{"formula": "RuYF6", "sg": "R-3m", "xc": "PBEsol", "formation energy [eV/atom]": -2.60}
{"formula": "Nd3Au3Bi4", "sg": "I-43d", "xc": "r2SCAN+rVV10", "formation energy [eV/atom]": -0.86}
{"formula": "Rb2CdCl3F", "sg": "Immm", "xc": "r2SCAN+rVV10", "formation energy [eV/atom]": -2.17}
{"formula": "NbCu4", "sg": "Pmma", "xc": "r2SCAN", "formation energy [eV/atom]": 0.00}
{"formula": "Ti3Pd", "sg": "Pm-3n", "xc": "SCAN", "remark": "doubtful: it includes the strain energy of another functional's geometry", "formation energy [eV/atom]": -0.45}
{"formula": "Al13Ta3O21", "sg": "P-3", "xc": "r2SCAN", "formation energy [eV/atom]": -3.02}
{"formula": "TiCrB4", "sg": "P6/mmm", "xc": "r2SCAN", "formation energy [eV/atom]": -0.72}
{"formula": "FrK2Ag2AuBi2", "sg": "C2/m", "xc": "PET-MAD-S 1.6 (machine-learned potential)", "formation energy [eV/atom]": -0.38}